First-principles data

We ran PBEsol+DMFT on Zr3V3Ir2 [Pmm2] and found that its maximum dynamically screened moment of a d shell in the paramagnetic state is 0.390 μ_B, its instantaneous d-shell moment (maximum over sites) is 1.978 μ_B and its quasiparticle mass enhancement is 1.235.
We ran r2SCAN on LaAu5Si2 [Immm] and found that its plasma energy is 4.75 eV, its √⟨v_F²⟩ is 7.33 ×10⁵ m/s, its product of resistivity and mean free path is 16.6 ×10⁻¹⁶ Ω m², its min. plasma freq. is 4.55 eV, its maximum plasma energy ħω_p is 5.05 eV and its ρ0λ along the best axis is 14.9 ×10⁻¹⁶ Ω m².
When YCuS2(001) (Pnma) with a LaNbO4(22-1) (C2/c) overlayer is calculated with r²SCAN+rVV10, the interfacial work of separation is 0.62 J m-2, the shortest interatomic distance across the interface is 1.96 Å and the interface dipole Δ is -0.36 eV.
When (La2O3)0.51(Ta2O5)0.49 glass is calculated with r²SCAN+rVV10 (remark: a learned potential made the glass), the Cahill minimum lattice thermal conductivity at 300 K is 0.72 W/(m K), the high-temperature minimum thermal conductivity (Cahill model) is 0.77 W/(m K), the longitudinal wave velocity is 4.17 km/s and the transverse speed of sound is 2.09 km/s.
We ran r²SCAN + spin-orbit coupling on Ni2In-type MnNiGa and found that its magnetocrystalline anisotropy constant is 0.88 MJ/m³, its hardness parameter κ is 0.89, its theoretical (BH)_max is 279 kJ/m³ and its spin magnetization μ₀M is 1.18 T.
We ran TPSSh on Ba4SbICl4 [Cm] ([010] axis strained uniaxially by +1%) and found that its calculated band-gap energy is 2.33 eV.
We ran r2SCAN on potassium difluorophosphate [Pnma] and found that its electron polaron coupling constant α is 5.23, its polaron binding energy for electrons is 171 meV, its m*_pol (electron) is 2.5 m₀ and its averaged LO-phonon energy ELO is 30 meV.
When Tl2SrMnCl6 [R-3] is calculated with r²SCAN+U+rVV10, the E(VB) − E(VB−1) in the spin channel of the valence-band maximum is 0.00 eV.
When lead borophosphate [P3221] is calculated with LC-ωPBE, the absorption edge at α = 10 μm⁻¹ is 11.59 eV, the 589 nm reflectivity is 5.271 %, the refractive index at a wavelength of 589 nm is 1.596, the k (589 nm) is 0.000, the refractive index at a wavelength of 193 nm is 1.670 and the k (193 nm) is 0.000.
When ScRuRhIn [Pmmm] is calculated with r2SCAN, the calculated band-gap energy is 0.00 eV.
We ran r²SCAN shifted to the HSE06 gap on Cu2Ge3O8 [C2/m] and found that its principal refractive index at 589 nm (axis inclined 11° to c) is 1.85, its refractive index at 589 nm in a direction 22° from the a axis is 1.97 and its n(589 nm) at 5° from the b axis is 2.01.
In the lab, CdS (F-43m) shows a band gap of 2.4 eV (zincblende, 300 K, direct). We ran GW (G₀W₀@PBE) on zinc-blende CdS [F-43m] and found that its calculated band-gap energy is 1.92 eV.
When MnGaO3 [P63/mmc] is calculated with PBEsol, the total magnetic moment per atom is 0.80 μB per atom.
When n-type carriers in InP4N7 [Pmn21] is calculated with r²SCAN + spin-orbit coupling, the 300 K Seebeck coefficient when doped to 1e+18 carriers per cubic centimeter is -552 uV/K, the 300 K Seebeck coefficient when doped to 1e+19 carriers per cubic centimeter is -361 uV/K, the 300 K Seebeck coefficient when doped to 1e+20 carriers per cubic centimeter is -212 uV/K and the 300 K Seebeck coefficient when doped to 1e+21 carriers per cubic centimeter is -97 uV/K.
We ran r²SCAN with HSE06 band edges on interstitial Co in 3C-SiC [F-43m] and found that its PL FWHM (300 K, hole capture, initial charge 0) is 0.41 eV.
When In4GeS3 [I4/mmm] is calculated with r²SCAN + spin-orbit coupling (remark: The undoped crystal's own electrons and holes change the coefficient by 10 μV/K or more up to 10²¹ per cm³ at 300 K, up to 10²¹ at 600 K and up to 10²¹ at 900 K, and the second set's often at heavier doping and lower temperature too. Those values, of which some even have their sign reversed, hang on the overlap, and on giving electrons and holes the same relaxation time. r2SCAN can close a real gap. HSE06 gives these bands no gap), the intrinsic σ/τ along the a axis at 300 K is 590 ×10¹⁸ per Ω m s, the intrinsic σ/τ along the a axis at 600 K is 580 ×10¹⁸ per Ω m s, the intrinsic σ/τ along the a axis at 900 K is 570 ×10¹⁸ per Ω m s, the intrinsic electrical conductivity in the c direction divided by the relaxation time at 300 K is 330 ×10¹⁸ per Ω m s, the intrinsic electrical conductivity in the c direction divided by the relaxation time at 600 K is 330 ×10¹⁸ per Ω m s and the intrinsic electrical conductivity in the c direction divided by the relaxation time at 900 K is 330 ×10¹⁸ per Ω m s.
We ran r2SCAN on ZnAlON [Pna21] and found that its density is 4.59 g/cm³, its signed distance to the hull of all other phases (positive above) is -11 meV/atom and its cohesive energy of the solid is 4.87 eV atom⁻¹.
When PdAuIn [Imma] (keeping the NiAuIn lattice) is calculated with r2SCAN (remark: without LO-TO splitting), the highest phonon wavenumber at q = 0 (without LO–TO splitting) is 291 cm^-1.
When Ru2Rh4In5Ga [I4mm] (ε = +3% along [110], all other strain components zero) is calculated with PBEsol, the near-Fermi-level density of states (DOS, window half-width ≈ 0.4 eV) is 0.458 states/eV per atom, the energy relative to the unstrained structure is 10.50 meV/atom and the stress along the uniaxial loading direction (positive for tension) is 6.843 GPa.
When SrLa4Al5 [P4/mmm] is calculated with r2SCAN, the spectral reflectance R(λ) at 450 nm is 65 %, the spectral reflectance R(λ) at 550 nm is 59 %, the spectral reflectance R(λ) at 633 nm is 60 % and the spectral reflectance R(λ) at 650 nm is 61 %.
When K2HfCl2I4 [C2/m] is calculated with r2SCAN (remark: without LO-TO splitting), the highest phonon wavenumber at q = 0 (without LO–TO splitting) is 295 cm^-1.
We ran PBEsol on SnGeSi [P-1] and found that its average volume per atom is 25.3 Å^3/atom.
We ran r2SCAN on CsBaHfNbO6 [F-43m] and found that its formation energy from the elements is -3.10 eV atom⁻¹.
When Ti6NiSn2 [P-62m] is calculated with r2SCAN, the N_3d(EF) of Ti in states/(eV·Ti atom) is 0.71, the N_3d(EF) of Ni in states/(eV·Ni atom) is 0.25, the N_5s(EF) of Sn in states/(eV·Sn atom) is 0.008 and the N_5p(EF) of Sn in states/(eV·Sn atom) is 0.14.
When Hf6In2N [Fm-3m] is calculated with r2SCAN, the K0 is 135 GPa.
We ran LAK on CsIn4Cl5 [I4/m] and found that its average electron effective mass is 0.64 m₀.
When La2Ni4CuGa3 [P-4m2] is calculated with r2SCAN, the real relative permittivity (n² − k²) at 633 nm is -7.9 and the Im(ε) at 633 nm is 19.
We ran r²SCAN+U on Cr(SeO3)F [P-1] and found that its number of electrons in occupied 2p states per F atom is 5.6 and its F 2p-band center vs. VBM (occupied states) is -4.48 eV.
We ran r²SCAN + spin-orbit coupling on MnAgAuZn [F-43m] and found that its spin magnetization μ₀M is 0.80 T.
When NiPtZn2 [P4/mmm] is calculated with r2SCAN, the total DOS at the Fermi energy calculated with SOC is 0.30 per eV per atom and the cohesive energy per atom with spin-orbit coupling (SOC) is 3.59 eV atom⁻¹.
When Sc3Co2In [P4/mmm] is calculated with r²SCAN + spin-orbit coupling, the orbital moment of Co for c-axis magnetisation is 0.043 μ_B and the Co orbital magnetic moment (spin quantization axis along a) is 0.048 μ_B.
We ran HSE06 + spin-orbit coupling on CdS/Hg0.625Mg0.375S on InP(001) and found that its conduction band lineup (Hg0.625Mg0.375S measured from CdS) is -0.329 eV, its valence band lineup (CdS measured from Hg0.625Mg0.375S) is -0.239 eV, its calculated bandgap of CdS is 2.09 eV and its calculated bandgap of Hg0.625Mg0.375S is 1.52 eV.